Computed values

Crystal & Space group & Method & Remark & Result \\
\hline
NaLiVF$_{6}$ & No. 149 & r2SCAN & - & unit cell volume (Z = 1) 99.71 Å³ \\
HfSeS & No. 10 & PBE+D3(BJ) & - & cell volume V (Z = 2) 138.3 Å³; volume per atom 23.05 Å³ \\
SnSiO4 & Cc & rigid-ion Morse (force field) & doubtful: it relaxed to a cell whose proportions differ from the given one's by over 8% & cell volume (24 atoms) 395.4 Å³ \\
ZnHfSb & No. 129 & vdW-DF3-opt2 & - & cell volume V (Z = 2) 124.8 Å³ \\